{"compound": "Ba5Re3O15Br", "space_group": "P63cm", "method": "r2SCAN", "energy above the convex hull [meV atom⁻¹]": 0.0, "atomization energy per atom [eV per atom]": 5.77, "crystallographic density D_x [g/cm³]": 6.32, "SOC-corrected formation energy [eV per atom]": -2.561}
{"compound": "Ba11InSb9", "space_group": "Iba2", "method": "r²SCAN+rVV10", "energy above the convex hull [meV atom⁻¹]": 0.0, "atomization energy per atom [eV per atom]": 3.76, "crystallographic density D_x [g/cm³]": 5.48, "SOC-corrected formation energy [eV per atom]": -1.276}
{"compound": "Li2Fe(AsO4)(CO3)", "space_group": "P21/m", "method": "r²SCAN+U", "energy above the convex hull [meV atom⁻¹]": 41, "crystallographic density D_x [g/cm³]": 3.17}
{"compound": "Ba3As4", "space_group": "Fdd2", "method": "r²SCAN+rVV10", "energy above the convex hull [meV atom⁻¹]": 0.0, "atomization energy per atom [eV per atom]": 3.92, "crystallographic density D_x [g/cm³]": 5.16}